r²SCAN gives WRu<sub>3</sub> (P-6m2) a ratio of the second-greatest to the greatest of the three principal plasma energies of 1, a share of sunlight that a flat surface absorbs of 30 %, a transmittance of daylight through a film 200 nm thick of 0.00 %, a plasmonic quality −ε1/ε2 at 555 nm of 0.00, a reflectance at 555 nm of 66 % and a contrast of the reflectance between polarisations at 555 nm of 6 points. r²SCAN gives NaLi<sub>2</sub>Zr<sub>3</sub>Se<sub>4</sub>S<sub>2</sub> (Fddd) a ratio of the second-greatest to the greatest of the three principal plasma energies of 0.97, a share of sunlight that a flat surface absorbs of 62 %, a transmittance of daylight through a film 200 nm thick of 3 %, a plasmonic quality −ε1/ε2 at 555 nm of 0.00, a reflectance at 555 nm of 19 % and a contrast of the reflectance between polarisations at 555 nm of 2 points. r²SCAN gives NiAuGe<sub>2</sub> (P-3m1) a ratio of the second-greatest to the greatest of the three principal plasma energies of 1, a share of sunlight that a flat surface absorbs of 33 %, a transmittance of daylight through a film 10 nm thick of 25 %, a plasmonic quality −ε1/ε2 at 633 nm of 0.42, a reflectance at 633 nm of 64 % and a contrast of the reflectance between polarisations at 633 nm of 4 points. r²SCAN predicts that La3Al2I4 (P21/m) has a ratio of the second-greatest to the greatest of the three principal plasma energies of 0.98, a share of sunlight that a flat surface absorbs of 72 %, a transmittance of daylight through a film 200 nm thick of 1 %, a plasmonic quality −ε1/ε2 at 555 nm of 0.00, a reflectance at 555 nm of 23 % and a contrast of the reflectance between polarisations at 555 nm of 1 points.